First-principles data

Task: estimate the r²SCAN+rVV10 result for the yttrium platinum gold selenide Y4PtAuSe2 (P2/m, #10).
Answer: volume of the unit cell 195.8 Å³ and number of atoms in the cell 8